r2SCAN meta-GGA gives the (01-18) surface of Zr3NbC4 [R-3m] (ending in Zr3NbC4 over Zr3NbC4) a mean of the two principal surface stresses (tension positive) of 2.8 N/m. HSE06 hybrid DFT gives LaCo₂BC [Cmcm, #63] a theoretical E_gap of 0.00 eV. r2SCAN+rVV10 shifted to the HSE06 gap gives Cs₁₁Tl₆Cl₂₉ [C2/m, #12] a long-wavelength refractive index of 1.85, a high-frequency dielectric constant ε∞ of 3.41, an optical constant n at 589 nm of 1.92, a long-wavelength birefringence of 0.010, a birefringence at a wavelength of 589 nm of 0.011 and a direct absorption onset at α = 1 μm⁻¹ of 2.87 eV. r2SCAN with HSE06 band edges gives the V(Ti) defect in ScTiSbO₆ [P3̄1c, #163] (in the growth limit that most favours this defect) a ΔEf(q = +4) with the Fermi energy at the VBM of 3.28 eV, a ΔEf(q = +3) with the Fermi energy at the VBM of 4.08 eV, a ΔEf(q = +1) with the Fermi energy at the VBM of 5.59 eV, a ΔEf(q = 0) with the Fermi energy at the VBM of 7.14 eV, a ΔEf(q = -1) with the Fermi energy at the VBM of 8.58 eV and a ΔEf(q = -2) with the Fermi energy at the VBM of 10.12 eV. PET-MAD-S 1.6 (machine-learned potential) gives TiWPtAl₃ [Amm2, #38] (-3% uniaxial strain parallel to [010]) an E_strain of 4.686 meV per atom and an axial stress under uniaxial loading (tensile positive) of -3.310 GPa. r2SCAN meta-GGA predicts that Hf₃PtCu₂ [P3̄m1, #164] has a shear modulus of 33.3 GPa, a modulus of elasticity of 93.1 GPa, a Poisson coefficient of 0.40, a crystal density of 13.7 g/cc, a K of 147 GPa and a universal elastic anisotropy (AU) of 1.8. DFT (PBEsol) gives fluorite-type PtAl₂ a maximum zone-centre phonon frequency ω_max of the modelled cell of 324.5 cm⁻¹. r2SCAN meta-GGA gives InSn2 [C2/m] an imaginary part of the dielectric constant due to interband transitions at 3 eV of 6.7 and an imaginary part of the dielectric constant due to interband transitions at 5 eV of 1.2. r2SCAN meta-GGA gives La₂MgInN [P4/mmm, #123] a wavelength of the dip in reflectivity of 720 nm and a reflectivity at the dip of 47 %. HSE06 hybrid DFT gives GdMn₃V₄O₁₂ [Im3̄, #204] a theoretical E_gap of 1.85 eV. r2SCAN meta-GGA gives Ag3P11 [Cm] (remark: signs depend on the cell's orientation) a Pockels tensor component r51 of 0.34 pm/V, a Pockels tensor component r13 of 0.09 pm/V, a Pockels tensor component r31 of 0.06 pm/V and a Pockels tensor component r53 of 0.06 pm/V. r2SCAN meta-GGA gives Cu₂ZnSiSe₃S [Cm, #8] an effective mass of holes at 8° to the a-axis of 0.57 mₑ, an effective mass of holes at 8° to the ab-plane normal of 0.82 mₑ and a b-axis hole effective mass of 1.1 mₑ. r2SCAN meta-GGA gives Cr2RhTe4 [Fdd2] a Cr magnetic moment of 3.39 μB and a Rh magnetic moment of 0.27 μB. r2SCAN meta-GGA predicts that Pd₃Au₂Sn₂ [R3̄m, #166] has a formation energy per atom of -0.31 eV/atom. r2SCAN meta-GGA predicts that FeCoAl₂ [Pmma, #51] has a Vzz at the Fe nucleus of 1.52 ×10²¹ V/m², an EFG asymmetry parameter η at the Fe site of 1, a Vzz at the Co nucleus of -0.44 ×10²¹ V/m², an EFG asymmetry parameter η at the Co site of 0.10, a Co quadrupolar coupling constant CQ (absolute value) of 4.45 MHz and a highest Co NQR frequency of 0.953 MHz. r2SCAN+rVV10 gives K₂SiAs₂ [Ibam, #72] (T = 600 K) a lattice thermal conductivity along the a axis within a single 100 nm grain of 0.55 W/m-K, an intragrain lattice thermal conductivity along b for a grain size of 100 nm of 0.46 W/m-K and a κL along c in a single 100 nm grain of 1.3 W/m-K. r2SCAN meta-GGA predicts that Zr₂MnAu [P4/mmm, #123] has a first-neighbor distance r(Zr–Mn) of 2.93 Å and a first-neighbor distance r(Zr–Au) of 3.00 Å. r2SCAN meta-GGA gives a D019 Fe₃Sn(101̄0) slab a surface formation energy of 1.18 J m⁻². r2SCAN meta-GGA gives Y on Ca's site next to Y on Ca's site in CaF2 [Fm-3m] (remark: the host may rearrange around Y_Ca–Y_Ca(0); the host may rearrange around Y_Ca(-1)) a pairing energy (energy cost of separating the pair) for Y(Ca)⁻¹ + Y(Ca)⁺¹ ⇌ (Y(Ca)-Y(Ca))⁰ of 0.98 eV. r2SCAN meta-GGA gives HP2-SiS₂ [P2₁/c, #14] (T = 300 K) a third-order anharmonic force in classically sampled thermal configurations as a percent of the harmonic force of 14, a four-phonon percentage of the total scattering rate of heat-carrying phonons of 10 and a coherence contribution to lattice thermal conductivity in percent of 7. r2SCAN+rVV10 gives Ag₂CdSnTe₄ [I4̄2m, #121] a Fermi-level DOS including spin-orbit effects of 0.007 per eV per atom. GAM predicts that ScTaFeGe₂ [C2/m, #12] has a near-Fermi-level density of states (DOS, window half-width ≈ 0.2 eV) of 0.517 states/eV per atom. r2SCAN+rVV10 gives Cs₂ZnI₄ [Pnma, #62] a first-neighbor distance r(Zn–I) of 2.59 Å and a first-neighbor distance r(Cs–I) of 3.77 Å. r2SCAN+D3(BJ) gives AgGaSTe [R3m, #160] (remark: doubtful) an average nearest-neighbor distance ⟨dNN⟩ of 2.636 Å, a cell parameter along the c axis of 20.29 Å and a mean Ag-site bond distance (CN = 4) of 2.614 Å.